{"formula": "L12 Pt₃Ag", "sg": "Pm3̄m, #221", "xc": "EAM (force field)", "wavenumber of the lowest-lying optical phonon at the Brillouin zone centre (negative if imaginary) [cm^-1]": 103.6}
{"formula": "antiperovskite Sr₃NSb", "case": "P = 1 GPa", "xc": "PBEsol", "wavenumber of the lowest-lying optical phonon at the Brillouin zone centre (negative if imaginary) [cm^-1]": 77.15, "lattice thermal conductivity at 300 K, averaged over x, y and z [W/(m·K)]": 2.627, "directionally averaged lattice thermal conductivity at 300 K without isotope scattering [W/(m·K)]": 2.635}